Task: estimate the r²SCAN result for BiBO3 (space group P2_1/c) (at T = 600 K).
Answer: lattice thermal conductivity within one 100 nm grain (a) 1.2 W/(m K), lattice thermal conductivity within one 100 nm grain (b) 1.3 W/(m K) and lattice thermal conductivity within one 100 nm grain (c) 1.3 W/(m K)

Task: estimate the r²SCAN result for Ca3RhO6 (space group R-3) (at T = 600 K).
Answer: lattice thermal conductivity within one 100 nm grain (a) 3.0 W/(m K), lattice thermal conductivity within one 100 nm grain (b) 3.0 W/(m K) and lattice thermal conductivity within one 100 nm grain (c) 2.5 W/(m K)